Calculated properties

| compound | space group | method | result |
|---|---|---|---|
| AlGaInN3 | I4mm | r2SCAN-L | cell volume 131.8 Å³; number of formula units Z 2 |
| AlB2-type titanium diboride | P6/mmm | LDA | volume of the unit cell 24.55 Å³; number of atoms in the cell 3 |
| platinum diselenide | Pa-3 | PBEsol | unit cell volume 231.3 Å³; number of formula units Z 4 |
| PbSiSn2 | R3m | PBEsol | cell volume (hexagonal axes) 385.6 Å³; number of atoms in the cell 12 |